DFT results

r2SCAN+rVV10 predicts that a Nb3Sn(111) (Pm-3n)/TiSi(001) (Pnma) stack has a work of separation (WoS) of 3.59 J/m^2, a shortest distance across the interface of 2.46 Å and a Φ(Nb3Sn) − Φ(TiSi) of -0.25 eV.
r2SCAN+rVV10 predicts that an Ir(110) (Fm-3m)/GeSe(100) (Pnma) stack (remark: this method failed a lab check: work of separation) has a work of separation (WoS) of 2.92 J/m^2.
r2SCAN+rVV10 gives a MgTe2(100) (Pa-3)/Cu2HgSiTe4(110) (I-42m) stack a work of separation (WoS) of 0.38 J/m^2, a shortest distance across the interface of 2.49 Å and an interface dipole potential of -0.11 eV.
r2SCAN+rVV10 gives a CaS(100) (Fm-3m)/BaO(100) (Fm-3m) stack, lattice match 2 a work of separation (WoS) of 0.426 J/m^2, a shortest distance across the interface of 2.24 Å and an interface dipole potential of 1.20 eV.
r2SCAN+rVV10 gives a BaTiO3(11-20) (R3m)/PbTiO3(110) (Pm-3m) stack a work of separation (WoS) of 2.83 J/m^2, a shortest distance across the interface of 2.07 Å and an interface dipole potential of 0.41 eV.
r2SCAN+rVV10 gives a ZrB12(110) (Fm-3m)/TiAlN2(001) (P4/mmm) [rock salt (100)] stack a work of separation (WoS) of 3.01 J/m^2, a shortest distance across the interface of 1.61 Å and a Φ(ZrB12) − Φ(TiAlN2) of 2.54 eV.
r2SCAN+rVV10 predicts that a SrTiO3(100) (Pm-3m)/PtAs2(100) (Pa-3) stack has a work of separation (WoS) of 0.639 J/m^2, a shortest distance across the interface of 1.82 Å and an interface dipole potential of -0.761 eV.
r2SCAN+rVV10 gives F-43m BeSe(110) on Pnma MoO3(100) a work of separation (WoS) of 0.515 J/m^2, a shortest distance across the interface of 1.61 Å and an interface dipole potential of -0.448 eV.
r2SCAN+rVV10 gives a RbCl(100) (Fm-3m)/BaS3(001) (P-42_1m) stack a work of separation (WoS) of 0.157 J/m^2, a shortest distance across the interface of 3.45 Å and an interface dipole potential of -0.437 eV.
r2SCAN+rVV10 gives Hf(0001) on Ta2C(0001) (anti-CdI2 structure) an interfacial cleavage energy of 4.60 J/m^2, a W_adh (upper limit 2 × metal surface energy) of 4.33 J/m^2, an equilibrium contact angle of 0 ° and a vertical distance across the interface of 2.55 Å.
r2SCAN+rVV10 gives a Ca(111) (Fm-3m)/CaAg(010) (Cmcm) stack a work of separation (WoS) of 0.915 J/m^2, a shortest distance across the interface of 3.30 Å and a Φ(Ca) − Φ(CaAg) of 0.259 eV.
r2SCAN+rVV10 predicts that the antifluorite-structured Li2O(110)–Cr(110) interface (remark: this method failed a lab check: a work of adhesion's change between two substrates) has an interfacial cleavage energy of 1.73 J/m^2, a W_adh (upper limit 2 × metal surface energy) of 1.73 J/m^2 and an equilibrium contact angle of 117 °.
r2SCAN+rVV10 predicts that a LiF(100) (Fm-3m)/LaCuOS(001) (P4/nmm) stack has a work of separation (WoS) of 0.540 J/m^2, a shortest distance across the interface of 2.22 Å and an interface dipole potential of -1.06 eV.
r2SCAN+rVV10 predicts that a GaP(110) (F-43m)/La2Si2O7(011) (P2_1/c) stack has a work of separation (WoS) of 0.836 J/m^2, a shortest distance across the interface of 1.96 Å and an interface dipole potential of 2.87 eV.
r2SCAN+rVV10 gives P63/mmc Hf2S(0001) on P63/mmc CuAlO2(10-10) (remark: this method failed a lab check: work of separation) a work of separation (WoS) of 3.32 J/m^2.
r2SCAN+rVV10 predicts that a MgI2(0001) (P-3m1)/GaSe(0001) (P-6m2) stack has a work of separation (WoS) of 0.170 J/m^2, a shortest distance across the interface of 3.85 Å and an interface dipole potential of -0.121 eV.